Calculated properties

[hybrid DFT (HSE06)] CaBi₄O₉ (space group P2/c, No. 13): theoretical band gap = 2.19 eV
[hybrid DFT (HSE06)] K₃Cr₂P₃S₁₂ (space group P2₁/c, No. 14), on the r2SCAN+rVV10 structure: theoretical band gap = 3.09 eV
[hybrid DFT (HSE06)] RbSrVF6 (space group Imma): theoretical band gap = 3.87 eV
[optPBE-vdW] InAl₄N₂P₃ (space group R3m, No. 160), -1% biaxial strain in the (0001) plane: theoretical band gap = 0.00 eV
[DFT (r2SCAN)] Bi₂O₃ (space group P2₁/m, No. 11): theoretical band gap = 2.28 eV [experimental value: Bi2O3 (α, monoclinic, P21/c): band gap = 2.85 eV]
[DFT (r2SCAN)] Ta₄Au (space group Fmmm, No. 69), -0.8% biaxial strain in the (001) plane: theoretical band gap = 0.00 eV
[DFT (r2SCAN)] ErPtGe₂ (space group Immm, No. 71) (remark: 4f levels left out): theoretical band gap = 0.00 eV
[hybrid DFT (HSE06)] ordered AlP₀.₇₅Sb₀.₂₅ (space group Amm2, No. 38): theoretical band gap = 0.98 eV